Simulation summary

With PBEsol+D3, we obtain for Na3AgC2O6 in No. 187 a unit cell volume (Z = 1) of 143.3 Å³ and a volume per atom of 11.95 Å³.
With PBE0, we obtain for Tl11CuPa4F32 in No. 8 a unit cell volume (96 atoms) of 1910 Å³ and a volume per atom of 19.90 Å³.